First-principles data

Ti5Nb3 (space group P4/mmm) by PBEsol+DMFT -> electronic heat capacity coefficient γ 42.272 mJ/(mol K²)
trigonal Ru₂CoAg (space group P3m1), (11-20) slab, t_film = 5.4 Å by PBEsol+DMFT -> electronic heat capacity coefficient γ 35.816 mJ/(mol K²)
TiNb2Al (space group P42/mmc), on the lattice of TiNb2Sn by PBEsol+DMFT -> electronic heat capacity coefficient γ 16.380 mJ/(mol K²)
cubic TaNi (space group Pm-3m) by PBEsol+DMFT -> electronic heat capacity coefficient γ 7.338 mJ/(mol K²)
hexagonal TiCoSi (space group P-62m) by PBEsol+DMFT -> electronic heat capacity coefficient γ 7.449 mJ/(mol K²)
cubic ordered Hf₀.₅Zr₀.₅Rh₂ (space group F-43m) by PBEsol+DMFT -> electronic heat capacity coefficient γ 8.796 mJ/(mol K²)
Cr2Rh3 (space group I4/mmm), +2.25% shear strain between [110] and [001] by PBEsol+DMFT -> electronic heat capacity coefficient γ 16.325 mJ/(mol K²)
tetragonal SrRhSi (space group P4/nmm) by PBEsol+DMFT -> electronic heat capacity coefficient γ 3.351 mJ/(mol K²)
Ta4Pt5Pd (space group P4/mmm) by PBEsol+DMFT (remark: doubtful: the k-mesh, or the interpolation on it, may be too coarse) -> electronic heat capacity coefficient γ 15.49 mJ/(mol K²)
tetragonal LaTaNbPt₂ (space group I-4m2) by PBEsol+DMFT -> electronic heat capacity coefficient γ 18.505 mJ/(mol K²)
cubic Sc₂NiZn (space group Fm-3m) by PBEsol+DMFT -> electronic heat capacity coefficient γ 6.392 mJ/(mol K²)
tetragonal YNi₄Si₆ (space group I-42m) by PBEsol+DMFT -> electronic heat capacity coefficient γ 9.87 mJ/(mol K²)
Sc3RhGaAl2Sn2 (space group Amm2), (010) surface, 6.0 Å film by PBEsol+DMFT -> electronic heat capacity coefficient γ 15.345 mJ/(mol K²)
cubic Ca₂Rh₆B (space group Fm-3m) by PBEsol+DMFT -> electronic heat capacity coefficient γ 17.883 mJ/(mol K²)
hexagonal FeCo₇ (space group P-6m2) by PBEsol+DMFT -> electronic heat capacity coefficient γ 117.36 mJ/(mol K²)
rhombohedral YCo₂Zn (space group R3m), (11-20) slab, t_film = 6.0 Å by PBEsol+DMFT -> electronic heat capacity coefficient γ 38.604 mJ/(mol K²)
rhombohedral Co₆Al (space group R-3), under an applied pressure of 6 GPa by PBEsol+DMFT -> electronic heat capacity coefficient γ 224.42 mJ/(mol K²)
tetragonal VNi (space group P4/mmm), under uniaxial strain of -1% in the [001] direction by PBEsol+DMFT -> electronic heat capacity coefficient γ 6.668 mJ/(mol K²)
tetragonal TiW₄ (space group I4/m) by PBEsol+DMFT -> electronic heat capacity coefficient γ 6.945 mJ/(mol K²)
Fe2Mo (space group P63/mmc) by PBEsol+DMFT -> electronic heat capacity coefficient γ 19.578 mJ/(mol K²)
Ti4Nb4W4CoCu3 (space group P-43m) by PBEsol+DMFT -> electronic heat capacity coefficient γ 52.05 mJ/(mol K²)
hexagonal HfMnC (space group P-62m), (0001) in-plane biaxial strain of -1.6% by PBEsol+DMFT -> electronic heat capacity coefficient γ 7.938 mJ/(mol K²)
tetragonal MnIr₂Al₃ (space group P4/mmm), (110) in-plane biaxial strain of -3.6% by PBEsol+DMFT -> electronic heat capacity coefficient γ 30.960 mJ/(mol K²)
CrSi (space group P213) by PBEsol+DMFT -> electronic heat capacity coefficient γ 9.148 mJ/(mol K²)